DFT results

* tetragonal HfNb$_{2}$Mo (P4/mmm, No. 123): r2SCAN meta-GGA Hf 5d orbital occupancy per atom 3.0, Hf 5d-band center vs. E$_{F}$ (occupied states) -1.56 eV, Nb 4d orbital occupancy per atom 4.2, Nb 4d-band center vs. E$_{F}$ (occupied states) -1.83 eV, Mo 4d orbital occupancy per atom 5.3, Mo 4d-band center vs. E$_{F}$ (occupied states) -2.02 eV
* Y8AuIn3 (P63mc): r2SCAN meta-GGA In 5p orbital occupancy per atom 2.6, In 5p-band center vs. E$_{F}$ (occupied states) -1.87 eV
* monoclinic C$_{12}$H$_{14}$Cl$_{2}$N$_{4}$Pd$_{2}$ (P2$_{1}$/c, No. 14): r2SCAN+rVV10 H 1s orbital occupancy per atom 0.6, occupied H 1s band centre relative to the VBM -6.46 eV, Cl 3p orbital occupancy per atom 5.6, occupied Cl 3p band centre relative to the VBM -1.93 eV
* cubic Rb$_{4}$Ag$_{3}$NpBr$_{12}$ (Im-3m, No. 229): r2SCAN+U Rb 4p orbital occupancy per atom 6.0, Rb 4p-band center vs. E$_{F}$ (occupied states) -10.72 eV, Ag 4d orbital occupancy per atom 9.8, Ag 4d-band center vs. E$_{F}$ (occupied states) -3.03 eV, Np 6d orbital occupancy per atom 2.3, Np 5f orbital occupancy per atom 3.9
* Rb3HoSc2S6 (C2/m): r2SCAN+rVV10 Rb 4p orbital occupancy per atom 6.0, occupied Rb 4p band centre relative to the VBM -10.48 eV, Ho 5d orbital occupancy per atom 1.8, Sc 3d orbital occupancy per atom 1.5, S 3p orbital occupancy per atom 5.0, occupied S 3p band centre relative to the VBM -1.69 eV
* CaGa (Cmcm): r2SCAN meta-GGA Ga 4s orbital occupancy per atom 1.4, Ga 4s-band center vs. E$_{F}$ (occupied states) -5.97 eV, Ga 4p orbital occupancy per atom 2.9, Ga 4p-band center vs. E$_{F}$ (occupied states) -1.68 eV
* orthorhombic La$_{4}$Ni$_{3}$Sn (Pmm2, No. 25): r2SCAN meta-GGA La 5d orbital occupancy per atom 2.3, La 5d-band center vs. E$_{F}$ (occupied states) -1.74 eV, La 4f orbital occupancy per atom 0.2, La 4f-band center vs. E$_{F}$ (occupied states) -1.48 eV, Ni 3d orbital occupancy per atom 8.9, Ni 3d-band center vs. E$_{F}$ (occupied states) -1.82 eV
* tetragonal BaAu$_{2}$Ge (I-4m2, No. 119): r2SCAN meta-GGA Ge 4p orbital occupancy per atom 3.6, Ge 4p-band center vs. E$_{F}$ (occupied states) -2.62 eV
* Ca2IrIn8 (P4/mmm): r2SCAN meta-GGA Ir 5d orbital occupancy per atom 8.2, Ir 5d-band center vs. E$_{F}$ (occupied states) -2.56 eV, In 5s orbital occupancy per atom 1.2, In 5s-band center vs. E$_{F}$ (occupied states) -5.42 eV, In 5p orbital occupancy per atom 2.1, In 5p-band center vs. E$_{F}$ (occupied states) -3.01 eV
* trigonal LiCaPO$_{4}$ (P31c, No. 159): r2SCAN meta-GGA P 3p orbital occupancy per atom 1.0, occupied P 3p band centre relative to the VBM -4.85 eV, O 2p orbital occupancy per atom 5.2, occupied O 2p band centre relative to the VBM -2.57 eV
* cubic LiEu$_{4}$B$_{3}$N$_{6}$ (Im-3m, No. 229): r2SCAN meta-GGA Eu 5d orbital occupancy per atom 1.0, Eu 5d-band center vs. E$_{F}$ (occupied states) -4.97 eV, Eu 4f orbital occupancy per atom 6.9, Eu 4f-band center vs. E$_{F}$ (occupied states) -0.39 eV, B 2p orbital occupancy per atom 1.5, B 2p-band center vs. E$_{F}$ (occupied states) -5.85 eV
* tetragonal Ba$_{2}$Pd$_{3}$AgGe$_{4}$ (P-4m2, No. 115): r2SCAN meta-GGA Ge 4s orbital occupancy per atom 1.6, Ge 4s-band center vs. E$_{F}$ (occupied states) -8.33 eV, Ge 4p orbital occupancy per atom 3.1, Ge 4p-band center vs. E$_{F}$ (occupied states) -2.59 eV
* monoclinic La$_{6}$InBi$_{2}$Te$_{3}$ (C2/m, No. 12): r2SCAN+rVV10 Te 5s orbital occupancy per atom 1.6, Te 5s-band center vs. E$_{F}$ (occupied states) -11.97 eV, Te 5p orbital occupancy per atom 4.4, Te 5p-band center vs. E$_{F}$ (occupied states) -3.73 eV
* trigonal Li$_{2}$MnN$_{2}$ (P-3m1, No. 164): r2SCAN meta-GGA Mn 3d orbital occupancy per atom 5.0, occupied Mn 3d band centre relative to the VBM -3.29 eV, N 2p orbital occupancy per atom 4.5, occupied N 2p band centre relative to the VBM -3.00 eV
* tetragonal Ca$_{8}$H$_{2}$As$_{4}$O (I4/mmm, No. 139): r2SCAN meta-GGA H 1s orbital occupancy per atom 1.6, occupied H 1s band centre relative to the VBM -4.22 eV, As 4s orbital occupancy per atom 1.8, occupied As 4s band centre relative to the VBM -9.50 eV, As 4p orbital occupancy per atom 5.0, occupied As 4p band centre relative to the VBM -1.36 eV
* U3RhCs2O12 (R-3m, rhombohedral): r2SCAN meta-GGA U 5f orbital occupancy per atom 2.4, occupied U 5f band centre relative to the VBM -2.56 eV, O 2p orbital occupancy per atom 4.6, occupied O 2p band centre relative to the VBM -2.85 eV
* orthorhombic ordered NiIn$_{0.5}$Ga$_{2.5}$ (Immm, No. 71): r2SCAN meta-GGA Ga 4s orbital occupancy per atom 1.1, Ga 4s-band center vs. E$_{F}$ (occupied states) -6.61 eV, Ga 4p orbital occupancy per atom 2.1, Ga 4p-band center vs. E$_{F}$ (occupied states) -4.36 eV
* triclinic C$_{10}$H$_{24}$AlN$_{3}$ (P-1, No. 2): r2SCAN+rVV10 N 2p orbital occupancy per atom 3.4, occupied N 2p band centre relative to the VBM -4.47 eV, H 1s orbital occupancy per atom 0.7, occupied H 1s band centre relative to the VBM -5.38 eV, Al 3p orbital occupancy per atom 1.1, occupied Al 3p band centre relative to the VBM -2.45 eV
* trigonal PbCrPuO$_{6}$ (P-31c, No. 163): r2SCAN+U Pu 6d orbital occupancy per atom 1.6, occupied Pu 6d band centre relative to the VBM -4.43 eV, Pu 5f orbital occupancy per atom 4.7, occupied Pu 5f band centre relative to the VBM -2.70 eV, O 2p orbital occupancy per atom 4.6, occupied O 2p band centre relative to the VBM -3.27 eV
* Ba5Ga5Sb (P-6m2): r2SCAN meta-GGA Ba 5p orbital occupancy per atom 5.9, Ba 5p-band center vs. E$_{F}$ (occupied states) -14.54 eV, Ga 4s orbital occupancy per atom 1.3, Ga 4s-band center vs. E$_{F}$ (occupied states) -6.09 eV, Ga 4p orbital occupancy per atom 2.6, Sb 5s orbital occupancy per atom 1.8
* orthorhombic LaAuIn$_{2}$ (Cmcm, No. 63): r2SCAN meta-GGA La 5d orbital occupancy per atom 2.2, La 5d-band center vs. E$_{F}$ (occupied states) -2.50 eV, La 4f orbital occupancy per atom 0.2, La 4f-band center vs. E$_{F}$ (occupied states) -1.84 eV, Au 5d orbital occupancy per atom 9.5, Au 5d-band center vs. E$_{F}$ (occupied states) -5.13 eV
* Hf7Co2Bi2 (Imm2): r2SCAN meta-GGA Bi 6p orbital occupancy per atom 3.6, Bi 6p-band center vs. E$_{F}$ (occupied states) -3.46 eV
* ThK2Br2Cl4 (I4/mmm, tetragonal): r2SCAN+rVV10 K 3p orbital occupancy per atom 6.0, occupied K 3p band centre relative to the VBM -12.17 eV, Th 6d orbital occupancy per atom 2.2, Th 5f orbital occupancy per atom 0.7, occupied Th 5f band centre relative to the VBM -0.79 eV, Br 4p orbital occupancy per atom 5.5
* cubic double perovskite Sr$_{2}$NiWO$_{6}$: r2SCAN+U Ni 3d orbital occupancy per atom 8.2, occupied Ni 3d band centre relative to the VBM -2.16 eV, W 5d orbital occupancy per atom 3.0, occupied W 5d band centre relative to the VBM -4.39 eV, O 2p orbital occupancy per atom 5.1, occupied O 2p band centre relative to the VBM -2.35 eV